Within r2SCANh, Al5PBi2Sb2 (space group Imm2) is found to have a theoretical smallest valence-to-conduction band gap at the same k-point of 1.256 eV. MnIn2Zr2S6 (space group C2/m) was studied in r2SCAN, where its dE_g/dP equals -175 meV/GPa, its theoretical derivative of the band gap with respect to ln V equals 6.66 eV, its theoretical derivative of the smallest direct gap with respect to ln V equals 2.68 eV, its d ln M/d ln V equals 0.04 and its bulk modulus (K) equals 38.1 GPa. Within r2SCAN+rVV10, Li4FeH6 (space group R-3c) is found to have an E_f of -0.41 eV atom⁻¹. Ge2TcO6 (space group P2_1/c) was studied in HSE06, where its theoretical E_gap equals 2.92 eV. AgGa3As2Se2 (space group P-4m2) (+2.4% biaxial strain in the (110) plane) was studied in r2SCAN, where its frequency of the lowest Γ-point optical mode (negative values denote imaginary frequencies) equals 31.03 cm-1. Cs2ZrSb2 (space group Ibam) was studied in r2SCAN+rVV10, where its energy above the convex hull equals 28 meV per atom, its cohesive energy equals 3.30 eV atom⁻¹, its crystallographic density Dx equals 4.27 g/cm^3 and its formation energy per atom including spin-orbit coupling equals -0.679 eV atom⁻¹. Within r2SCAN+U+rVV10, RbRhVCl6 (space group P312) is found to have a volume of 27.4 Å³/atom. Within r2SCAN, ScCoGa3 (space group Pm-3m) is found to have a 4p orbital population per Ga atom (occupied states) of 2.2 and an EF-referenced center of mass of the occupied Ga 4p partial DOS of -3.89 eV.